| compound | space group | system | method | relative permittivity ε<sub>r</sub> (static, AMSET input) | effective polar phonon frequency in energy units [meV] |
|---|---|---|---|---|---|
| silicon sesquitelluride (Si<sub>2</sub>Te<sub>3</sub>) | Cm | temperature: 600, bands: hse06, carriers: electrons, doping: 19 | phonons at Γ and the response to a field (r²SCAN+rVV10) | 7.6 | 27 |
| MgGa<sub>2</sub>GeSb<sub>4</sub> | I-42m | temperature: 600, bands: hse06, carriers: electrons, doping: 19 | phonons at Γ and the response to a field (r²SCAN+rVV10) | 15.9 | 27 |
| stannite Cu2CdSiTe4 | I-42m | temperature: 300, bands: hse06, carriers: holes, doping: 19 | phonons at Γ and the response to a field (r²SCAN) | 12.7 | 19 |
| IrRhTiHfLi2GeSi | R3m, rhombohedral | temperature: 900, bands: hse06, carriers: holes, doping: 19 | phonons at Γ and the response to a field (r²SCAN) | 27.5 | 33 |
| pyrite-type CdS<sub>2</sub> | - | temperature: 900, bands: hse06, carriers: electrons, doping: 19 | phonons at Γ and the response to a field (r²SCAN) | 13.0 | 25 |
| ordered Mg<sub>0.2</sub>Zn<sub>0.8</sub>O | P3m1 | - | phonons at Γ and the response to a field (r²SCAN) | 8.3 | 72 |
| ordered Cd<sub>0.25</sub>Zn<sub>0.75</sub>S | Pmn2<sub>1</sub> | temperature: 600, bands: hse06, carriers: holes, doping: 19 | phonons at Γ and the response to a field (r²SCAN) | 8.7 | 40 |
| Cd3Te2S | P3m1 | - | phonons at Γ and the response to a field (r²SCAN) | 10.9 | 25 |
| Ga<sub>2</sub>Te<sub>2</sub>Se | Cc | - | phonons at Γ and the response to a field (r²SCAN+rVV10) | 11.9 | 20 |
| In<sub>2</sub>GaAlSiTe<sub>4</sub> | P1 | temperature: 600, bands: hse06, carriers: electrons, doping: 19 | phonons at Γ and the response to a field (r²SCAN+rVV10) | 12.1 | 22 |
| Na2PdO2 | Immm | - | phonons at Γ and the response to a field (r²SCAN) | 7.8 | 45 |